Simulation summary

GeSiO4 (space group Cmmm) was studied in MACE-MPA-0 (machine-learned potential), where its unit cell volume equals 106.4 Å³, its number of formula units Z equals 2 and its volume per atom equals 8.871 Å³.
Within DFT (PBEsol), Pd2BiSb (space group P-6m2) is found to have a unit cell volume of 84.60 Å³ and a number of formula units Z of 1.
Within DFT-LDA, InAlAsP (space group Pmm2) is found to have a unit cell volume of 93.97 Å³, a number of atoms in the cell of 4 and a volume per atom of 23.49 Å³.
CuTiGe (space group I4/mmm) was studied in PET-OMat-S (machine-learned potential), where its unit cell volume (12 atoms) equals 176.9 Å³ and its volume per atom equals 14.74 Å³.
Within PET-OMAD-S (machine-learned potential), spinel Ni3O4 is found to have a unit cell volume (Z = 8) of 514.9 Å³.
Nb3C2As (space group P63/mmc) was studied in hybrid DFT (HSE06), where its unit cell volume equals 155.7 Å³ and its number of formula units Z equals 2.
Within PET-OMat-S (machine-learned potential), AgAl3 (space group P-6m2) is found to have a unit cell volume of 67.08 Å³ and a number of formula units Z of 1.
Within r2SCAN+U, LiCr15O16 (space group Pmmm) is found to have a unit cell volume (Z = 1) of 372.5 Å³.
Within DFT (r2SCAN), V3Hg (space group Pm-3n) (remark: doubtful) is found to have a unit cell volume (8 atoms) of 120.5 Å³ and a volume per atom of 15.07 Å³.
CoAl2F9 (space group P-3m1) was studied in DFT (r2SCAN), where its unit cell volume (12 atoms) equals 148.1 Å³.
Bi3Te2O (space group P-3m1) was studied in PBE+D3(BJ), where its unit cell volume equals 332.0 Å³ and its number of formula units Z equals 2.
Within r2SCAN+rVV10, Mn2PtGa2 (space group Cmmm) is found to have a unit cell volume (20 atoms) of 289.4 Å³.
Within hybrid DFT (HSE06), LiWRuRh (space group F-43m) is found to have a unit cell volume (Z = 4) of 213.0 Å³ and a volume per atom of 13.31 Å³.
Mg2LaS3 (space group P-3m1) was studied in PET-OMat-S (machine-learned potential), where its unit cell volume equals 122.6 Å³ and its number of formula units Z equals 1.
VWGe2Si2 (space group C2/m) was studied in r2SCAN+D3(BJ)+SOC, where its unit cell volume (Z = 2) equals 163.4 Å³.
Within PET-OMat-S (machine-learned potential), rhombohedral cadmium metastannate is found to have a unit cell volume (hexagonal axes) of 408.5 Å³, a number of formula units Z of 6 and a volume per atom of 13.62 Å³.
Ge2SbAlS5 (space group P3m1) was studied in rev-vdW-DF2, where its unit cell volume equals 184.5 Å³ and its number of atoms in the cell equals 9.
IrCuB (space group Fdd2) was studied in DFT (PBE), where its unit cell volume (48 atoms) equals 572.2 Å³.
Within DFT (r2SCAN), ScZr2Bi (space group Cmcm) is found to have a unit cell volume (Z = 4) of 390.3 Å³.
Fe2WAl (space group P4/mmm) was studied in DFT (r2SCAN), where its unit cell volume equals 52.08 Å³, its number of atoms in the cell equals 4 and its volume per atom equals 13.02 Å³.
Within r2SCAN0, hexaboron monoxide (B6O) (space group R-3m) is found to have a unit cell volume (hexagonal axes, Z = 6) of 303.2 Å³.
Within HSEsol, Na20Ag4Ge7TeSe28 (space group P1) is found to have a unit cell volume (Z = 1) of 1526 Å³.
RbTe (space group P-62m) was studied in DFT (r2SCAN), where its unit cell volume (12 atoms) equals 578.8 Å³.
Within rev-vdW-DF2, Pb4Ga4GeS12 (space group P-421c) is found to have a unit cell volume of 994.6 Å³ and a number of atoms in the cell of 42.
GeSbTe3 (space group R3m) was studied in r2SCAN+rVV10, where its unit cell volume (hexagonal axes, Z = 3) equals 451.1 Å³.
Within rigid-ion Morse (force field), aluminum(III) oxide (Al2O3) (space group C2/m) is found to have a unit cell volume of 258.5 Å³, a number of atoms in the cell of 30 and a volume per atom of 8.616 Å³.
Within r2SCAN+rVV10, Bi6TaO12 (space group R-3) is found to have a unit cell volume (hexagonal axes, 57 atoms) of 858.4 Å³.
K2Sr2Te3 (space group R-3m) was studied in vdW-DF-cx, where its unit cell volume (hexagonal axes, Z = 3) equals 776.2 Å³ and its volume per atom equals 36.96 Å³.
Within hybrid DFT (HSE06), HfWTi2Si4 (space group Pmm2) is found to have a unit cell volume of 123.0 Å³, a number of formula units Z of 1 and a volume per atom of 15.38 Å³.
Within DFT (PBEsol), tetragonal lanthanum oxide chloride (space group P4/nmm) is found to have a unit cell volume of 113.7 Å³ and a number of formula units Z of 2.
VNi2Zn (space group P4/mmm) was studied in DFT (r2SCAN), where its unit cell volume equals 46.32 Å³ and its number of formula units Z equals 1.
Within hybrid DFT (HSE06), Y2LiSn (space group P4/mmm) is found to have a unit cell volume (4 atoms) of 102.6 Å³.